Computed values

Within DFT-PBE, orthorhombic BaCu2SiSe4 (Ama2, orthorhombic) is found to have a unit cell volume (Z = 4) of 807.0 Å³ and a volume per atom of 25.22 Å³.
Fe5PtPd4 (P4/mmm) was studied in PET-OMat-S (machine-learned potential), where its volume of the unit cell equals 138.3 Å³ and its number of atoms in the cell equals 10.
Within DFT-r2SCAN, MgPt6Zn8 (R-3) is found to have a unit-cell volume (hexagonal axes, Z = 3) of 730.4 Å³ and a volume per atom of 16.23 Å³.
Within WC, trigonal BaMg2PAs (P3m1, trigonal) is found to have a unit cell volume of 127.9 Å³ and a number of atoms in the cell of 5.
trigonal In5AlN4P2 (P3m1, trigonal) was studied in DFT-r2SCAN, where its unit cell volume equals 212.1 Å³ and its number of formula units Z equals 1.
Within r²SCAN+rVV10, tetragonal Rb2PdI4 (P4/mmm, tetragonal) is found to have a unit cell volume of 307.7 Å³ and a number of formula units Z of 1.
Within DFT-PBE, tetragonal LiLuO2 (I4_1/amd, tetragonal) is found to have a conventional cell volume (16 atoms) of 195.2 Å³.
orthorhombic Zn4SSe3 (Pmm2, orthorhombic) was studied in DFT-HSE06, where its unit-cell volume equals 178.6 Å³, its number of formula units Z equals 1 and its volume per atom equals 22.32 Å³.
triclinic C12H20ClN5 (P-1, triclinic) was studied in r²SCAN+rVV10, where its unit cell volume (76 atoms) equals 644.5 Å³.
Within CHGNet 0.3.0+D3(BJ) (machine-learned potential), orthorhombic tantalum(V) oxide (Pmmn, orthorhombic) is found to have a unit cell volume of 196.1 Å³, a number of atoms in the cell of 14 and a volume per atom of 14.00 Å³.
orthorhombic Sr2Bi2Cu2S4TeSe (Amm2, orthorhombic) was studied in DFT-r2SCAN, where its cell volume equals 608.9 Å³ and its number of formula units Z equals 2.
orthorhombic PdPtSi2 (Pmn2_1, orthorhombic) was studied in DFT-PBEsol, where its unit-cell volume equals 117.7 Å³, its number of atoms in the cell equals 8 and its volume per atom equals 14.71 Å³.
Ti3Mo5 (P4mm) was studied in DFT-r2SCAN, where its cell volume equals 127.3 Å³ and its number of atoms in the cell equals 8.
monoclinic Sn2Si2CGe3 (Cm, monoclinic) was studied in DFT-HSE06, where its unit-cell volume (16 atoms) equals 342.5 Å³ and its volume per atom equals 21.41 Å³.
orthorhombic Rb2PdBr2Cl2 (Pmm2, orthorhombic) was studied in r²SCAN+rVV10, where its unit cell volume (Z = 1) equals 234.8 Å³.
cubic Hf3VN (Pm-3m, cubic) was studied in DFT-r2SCAN, where its volume of the unit cell (5 atoms) equals 84.69 Å³.